First-principles data

Crystal; Method; Shallow-donor binding energy in the hydrogenic effective-mass approximation [meV]; Hydrogenic donor radius [Å]; Effective static dielectric constant seen by a point charge
chalcopyrite silver thioaluminate; r²SCAN; 62.6; 15.2; 7.6